According to PBEsol, quasi-harmonic to first order, at constant pressure, thorium diboride (ThB2) (P6/mmm, #191) has an isobaric heat capacity Cp at 300 K (PBEsol) of 57.0 J/(mol K).

According to PET-OMAD-S (machine-learned potential), Fe4Nb3Sb4V (P-43m, #215) has an isotropically averaged linear thermal expansion coefficient (TEC) at 300 K of 8.388 ×10⁻⁶ K⁻¹, a mean Gruneisen parameter ⟨γ⟩ (300 K) of 1.892, a heat capacity at constant pressure (300 K) of 279.2 J/(mol K) and an entropy S at T = 298.15 K of 345.8 J/(mol K).

According to PBEsol, quasi-harmonic to first order, at constant pressure, with the electrons' part, if any, GaNb4ScSi3 (P21, #4) has an isobaric heat capacity Cp at 300 K (PBEsol) of 201.6 J/(mol K).

According to GGA-PBEsol, AuInO2 (P63/mmc, #194) has a lowest optical-branch frequency at the BZ center (negative for an imaginary mode) of 35.70 cm⁻¹, an isotropically averaged linear thermal expansion coefficient (TEC) at 300 K of 6.281 ×10⁻⁶ K⁻¹, an in-plane (⊥ c) coefficient of linear thermal expansion at 300 K of 7.007 ×10⁻⁶ K⁻¹, an αc at 300 K of 4.829 ×10⁻⁶ K⁻¹, a mean Gruneisen parameter ⟨γ⟩ (300 K) of 1.022 and a heat capacity at constant pressure (300 K) of 82.64 J/(mol K).

At the r2SCAN, harmonic, at constant volume level, Sr2AlNbO6 (Fm-3m) shows a CV(298 K) from r2SCAN harmonic phonons of 192 J/(mol K).

At the PET-OMAD-S (machine-learned potential) level, griceite (lithium fluoride) (LiF) shows an isotropically averaged linear thermal expansion coefficient (TEC) at 300 K of 32.93 ×10⁻⁶ K⁻¹, a mean Gruneisen parameter ⟨γ⟩ (300 K) of 1.857, a heat capacity at constant pressure (300 K) of 42.96 J/(mol K) and an entropy S at T = 298.15 K of 36.16 J/(mol K). When it is measured, the linear thermal expansion coefficient is 37 10⁻⁶/K (273 to 373 K), the Grüneisen parameter is 1.64 (NaCl structure, 298 K, thermal expansion data), the heat capacity is 41.6 J/(mol K) (298 K) and the standard entropy is 35.65 J/(mol K) (298.15 K).

At the PBEsol, quasi-harmonic to first order, at constant pressure, with the electrons' part, if any level, AuLi6Zn (Pm-3, #200) shows an isobaric heat capacity Cp at 300 K (PBEsol) of 188.8 J/(mol K).

According to a learned potential, harmonic, on a structure that the potential relaxed and DFT didn't, AuHPdPt (I4mm, #107) (element: H) has an ω_upper/ω_lower of the lowest phonon gap (MLIP, 1 if none) of 1.15, a MLIP zero-point energy E_ZPE of 46.7 meV atom⁻¹, a vibrational entropy at 298 K from a machine-learning potential of 133.6 J/(mol K), a centroid of the H partial VDOS from a machine-learned force field (MLFF) of 653 cm⁻¹ and a one-dimensional root-mean-square displacement of hydrogen at 298 K (MLIP) of 0.223 angstrom.

At the a learned potential, harmonic, at constant volume, on a structure that the potential relaxed and DFT didn't level, Ti4NiH5 (Imm2) (element: H) shows a harmonic phonon heat capacity at 298 K calculated with a machine-learned potential of 125 J/(mol K).

At the GGA-PBEsol level, GeMo6Si (Pm-3, #200) shows an isotropically averaged linear thermal expansion coefficient (TEC) at 300 K of 6.041 ×10⁻⁶ K⁻¹, a mean Gruneisen parameter ⟨γ⟩ (300 K) of 1.821, a heat capacity at constant pressure (300 K) of 186.16 J/(mol K) and an entropy S at T = 298.15 K of 214.72 J/(mol K).

At the GGA-PBEsol level, LaYO3 (P-6m2) shows a lowest optical-branch frequency at the BZ center (negative for an imaginary mode) of 98.53 cm⁻¹, an isotropically averaged linear thermal expansion coefficient (TEC) at 300 K of 6.695 ×10⁻⁶ K⁻¹, an in-plane (⊥ c) coefficient of linear thermal expansion at 300 K of 7.184 ×10⁻⁶ K⁻¹, an αc at 300 K of 5.717 ×10⁻⁶ K⁻¹, a mean Gruneisen parameter ⟨γ⟩ (300 K) of 1.184 and a heat capacity at constant pressure (300 K) of 106.90 J/(mol K). In experiments on LaYO3 (Pnma), the linear thermal expansion coefficient is 11.1 10⁻⁶/K (doped with 10 mol% Sr, dry air, dilatometry).

According to GGA-PBEsol, CoTa2 (I4/mcm, #140) has a lowest optical-branch frequency at the BZ center (negative for an imaginary mode) of 100.3 cm⁻¹, an isotropically averaged linear thermal expansion coefficient (TEC) at 300 K of 6.898 ×10⁻⁶ K⁻¹, a mean Gruneisen parameter ⟨γ⟩ (300 K) of 1.864, a heat capacity at constant pressure (300 K) of 73.56 J/(mol K) and an entropy S at T = 298.15 K of 105.30 J/(mol K).

At the r2SCAN, harmonic, at constant volume level, AgBa2Pt (Amm2, #38) shows a CV(298 K) from r2SCAN harmonic phonons of 98.8 J/(mol K).

According to r2SCAN, harmonic, Be3Fe (Pm-3m, #221) has an upper edge divided by lower edge of the lowest-frequency gap in the r2SCAN phonon spectrum (set to 1 without a gap) of 1.39, a ZPVE (r²SCAN) of 81.8 meV atom⁻¹ and a lattice vibrational entropy (r2SCAN, T = 298 K) of 50.0 J/(mol K).

According to GGA-PBEsol, InKTe2 (I4/mcm, #140) has an entropy S at T = 298.15 K of 190.24 J/(mol K).

At the PBEsol, harmonic level, Ba2CaCl6 (Immm, #71) shows a ratio of upper to lower edge frequency of the lowest phonon band gap (PBEsol, 1 if no gap) of 1, a zero-point vibrational energy calculated with PBEsol of 23.9 meV atom⁻¹, a phonon entropy at 298 K calculated with the PBEsol functional of 358.2 J/(mol K) and a constant-volume heat capacity at 298 K (PBEsol, harmonic approximation) of 216.9 J/(mol K).

According to PET-OMat, harmonic, on a structure that the potential relaxed and DFT didn't, Mo2O4Sr (P21/m, #11) (element: Mo) has an ω_upper/ω_lower of the lowest phonon gap (MLIP, 1 if none) of 1.12, a MLIP zero-point energy E_ZPE of 59.0 meV atom⁻¹, a vibrational entropy at 298 K from a machine-learning potential of 146.3 J/(mol K), a centroid of the Mo partial VDOS from a machine-learned force field (MLFF) of 224 cm⁻¹, an average Mo force constant (MLIP) of 354 N/m and a one-dimensional root-mean-square displacement of molybdenum at 0 K (MLIP) of 0.0324 angstrom.

At the a learned potential, harmonic, at constant volume, on a structure that the potential relaxed and DFT didn't level, cubic pyrochlore yttrium digermanate (Y2Ge2O7) shows a harmonic phonon heat capacity at 298 K calculated with a machine-learned potential of 199 J/(mol K).

At the GGA-PBEsol level, WC-type niobium(III) nitride (NbN) (P-6m2, #187) shows an entropy S at T = 298.15 K of 28.02 J/(mol K). As measured, NbN (phase not stated) has a standard entropy of 34.5 J/(mol K) (298 K).

According to PBEsol, harmonic, at constant volume, CdS2Zn (I-42d, #122) has a constant-volume heat capacity at 298 K (PBEsol, harmonic approximation) of 91.2 J/(mol K).

At the PET-OMAD-S (machine-learned potential) level, ZrNi2Si2 (Fmmm) shows an isotropically averaged linear thermal expansion coefficient (TEC) at 300 K of 10.98 ×10⁻⁶ K⁻¹, a mean Gruneisen parameter ⟨γ⟩ (300 K) of 2.022, a heat capacity at constant pressure (300 K) of 111.15 J/(mol K) and an entropy S at T = 298.15 K of 125.35 J/(mol K).

At the GGA-PBEsol level, ZnCdSe2 (P-4m2) shows an isotropically averaged linear thermal expansion coefficient (TEC) at 300 K of 5.753 ×10⁻⁶ K⁻¹, a mean Gruneisen parameter ⟨γ⟩ (300 K) of 0.639, a heat capacity at constant pressure (300 K) of 95.80 J/(mol K) and an entropy S at T = 298.15 K of 158.76 J/(mol K).

According to GGA-PBEsol, SSeZn2 (P-4m2, #115) has an isotropically averaged linear thermal expansion coefficient (TEC) at 300 K of 6.849 ×10⁻⁶ K⁻¹, a mean Gruneisen parameter ⟨γ⟩ (300 K) of 0.798, a heat capacity at constant pressure (300 K) of 92.88 J/(mol K) and an entropy S at T = 298.15 K of 131.12 J/(mol K).

At the r2SCAN+U, harmonic level, Li4WO5 (I4) shows an ω_upper/ω_lower of the lowest-lying phonon gap (r2SCAN+U, 1 if none) of 1.1, an E_ZPE (r²SCAN+U) of 73.1 meV atom⁻¹ and a vibrational entropy at 298 K (r2SCAN+U) of 162 J/(mol K).